With PBEsol, we obtain for MnCo2Al4 (R-3m) a volume of the unit cell (hexagonal axes) of 274.1 Å³, a number of formula units Z of 3 and a volume per atom of 13.05 Å³.